Calculated properties

Task: estimate the DFT (LDA) result for CoNi$_{3}$Si$_{8}$ in No. 47.
Answer: cell volume (Z = 1) 151.2 Å³ and volume per atom 12.60 Å³

Task: estimate the DFT-r2SCAN result for VWCN in No. 166.
Answer: cell volume (hexagonal axes) 232.2 Å³ and number of atoms in the cell 24

Task: estimate the DFT-PBE result for ScAg2Mg in Fm-3m.
Answer: unit cell volume 309.4 Å³, number of formula units Z 4 and volume per atom 19.33 Å³

Task: estimate the DFT-r2SCAN result for Sc$_{3}$AgAl$_{2}$ in No. 123.
Answer: unit cell volume 117.3 Å³ and number of atoms in the cell 6

Task: estimate the DFT-r2SCAN result for Al$_{7}$Ru$_{8}$IrO$_{32}$ in No. 2.
Answer: volume of the conventional unit cell 474.2 Å³, number of atoms in the cell 48 and volume per atom 9.880 Å³

Q: What does DFT-PBEsol give for LaOH in No. 166?
A: The unit cell volume (hexagonal axes, 18 atoms) is 274.3 Å³.

Task: estimate the DFT-r2SCAN result for K3(B12H12)I in R-3m.
Answer: unit cell volume (hexagonal axes) 1007 Å³ and number of formula units Z 3

Q: What does DFT-PBE give for Yb3BiN in Pm-3m?
A: The volume of the conventional unit cell (5 atoms) is 114.3 Å³.

Q: What does DFT-r2SCAN give for Cs$_{4}$Cu$_{3}$Ag in No. 25?
A: The unit cell volume (8 atoms) is 319.3 Å³.

Task: estimate the PET-OMAD-S (machine-learned potential) result for SrAgAl$_{3}$Ga$_{3}$ in No. 99.
Answer: volume of the conventional unit cell 159.9 Å³, number of formula units Z 1 and volume per atom 19.99 Å³

Q: What does r2SCAN+rVV10 give for TlYBr$_{4}$ in No. 13?
A: The unit cell volume (12 atoms) is 416.4 Å³.

Task: estimate the DFT-HSE06 result for rosiaite (PbSb$_{2}$O$_{6}$).
Answer: unit cell volume (9 atoms) 132.8 Å³

Q: What does SevenNet-l3i5 (machine-learned potential) give for Ru$_{2}$P in No. 62?
A: The conventional cell volume (Z = 4) is 161.9 Å³.

Q: What does DFT-r2SCAN give for Ca$_{3}$La$_{2}$Si$_{10}$ in No. 166?
A: The unit cell volume (hexagonal axes, 45 atoms) is 1033 Å³ and the volume per atom is 22.95 Å³.

Task: estimate the MACE-MPA-0 (machine-learned potential) result for Cs$_{2}$CdSnTeSe$_{3}$ in No. 8.
Answer: unit cell volume 608.0 Å³ and number of atoms in the cell 16

Task: estimate the DFT-PBEsol result for YFeF6 in C2/m.
Answer: unit cell volume 224.8 Å³ and number of atoms in the cell 16

Q: What does DFT (LDA) give for Ca$_{3}$Ag$_{3}$AsP$_{2}$ in No. 174?
A: The cell volume V (Z = 1) is 171.7 Å³.

Q: What does DFT-r2SCAN give for Sr$_{3}$WN$_{3}$ in No. 176?
A: The cell volume is 291.5 Å³, the number of formula units Z is 2 and the volume per atom is 20.82 Å³.

Task: estimate the DFT-PBEsol result for ordered Si$_{0.4}$Ge$_{0.6}$ in No. 12.
Answer: cell volume (20 atoms) 431.6 Å³ and volume per atom 21.58 Å³

Q: What does DFT-PBE give for layered CoLiO₂?
A: The volume of the conventional unit cell (hexagonal axes) is 98.39 Å³ and the number of formula units Z is 3.

Q: What does DFT-PBE give for Ta$_{2}$NbN$_{3}$ in No. 8?
A: The cell volume (12 atoms) is 131.8 Å³ and the volume per atom is 10.98 Å³.

Task: estimate the PET-MAD-S 1.6+D3(BJ) (machine-learned potential) result for NaPbSb in No. 186.
Answer: unit cell volume (Z = 2) 186.7 Å³

Task: estimate the DFT-PBE result for LuCuNCl in No. 156.
Answer: cell volume V 70.83 Å³ and number of atoms in the cell 4

Task: estimate the DFT-HSE06 result for CuHg$_{2}$GaTeSe$_{2}$S in No. 1.
Answer: volume of the unit cell 208.6 Å³ and number of formula units Z 1